Computed values

At the r2SCAN+rVV10 level, LaSb3Se6 [P21/m] shows an electrons per atom (filled shells, La 5d) of 1.8, an electrons per atom (filled shells, La 4f) of 0.2, a band centre from the valence band top (filled shells, La 4f) of -1.56 eV, an electrons per atom (filled shells, Sb 5s) of 1.9, a band centre from the valence band top (filled shells, Sb 5s) of -8.47 eV and an electrons per atom (filled shells, Sb 5p) of 2.5.
According to r²SCAN, ordered Mg0.5Zn0.5O [Pmc21] has a mean linear thermal expansion (100 K) of 0.0 ppm/K, a mean linear thermal expansion (200 K) of 2.7 ppm/K, a mean linear thermal expansion (300 K) of 4.7 ppm/K, a mean linear thermal expansion (400 K) of 5.7 ppm/K, a mean linear thermal expansion (500 K) of 6.3 ppm/K and a mean linear thermal expansion (700 K) of 6.8 ppm/K.
According to r2SCAN+rVV10, AuAsTe [Cm] has a nearest neighbours (As–As) of 2.47 Å, a nearest neighbours (Au–As) of 2.54 Å and a nearest neighbours (Au–Te) of 2.72 Å.
According to r²SCAN, the scandium hafnium nitride Sc3Hf5N8 [R-3m] has a shear modulus of 187 GPa and a Young's modulus of 451 GPa.
According to r²SCAN, Sr3Ta2O2N4 [I4/mmm] has a wavelength (dip in reflectance) of 600 nm and a reflectance (dip in reflectance) of 23 %.
According to PET-OMAD-S (machine-learned potential), Y4N2BrCl5 [Cm] has a shear modulus (Hill average) of 18.41 GPa, a Young's modulus (Hill average) of 44.99 GPa, a highest zone-centre vibration of the computed cell of 596.9 cm⁻¹, an energy of mixing from Y2NCl3 and Y2NBr3 in the C2/m structure of -1.981 meV/atom, a Poisson's ratio (Hill average) of 0.222 and a longitudinal speed of sound in a polycrystal of 3.617 km/s.
At the r2SCAN+rVV10 level, the V_{Ge}^{0} defect in cristobalite-like GeSe2 [I-42d] (Ge-rich chemical potentials) shows a change of net moment of 0.0 μB.
According to r2SCAN+rVV10 shifted to the HSE06 gap, C13H24OS2 [P21] has an onset of direct absorption at 1 per μm of 5.79 eV, a calculated onset above band gap of 0.08 eV, an onset of direct absorption at 10 per μm of 5.89 eV, a direct absorption at 589 nm of 0.00 per μm and an efficiency of an ideal solar cell 0.5 μm thick by direct absorption of 0.0 %.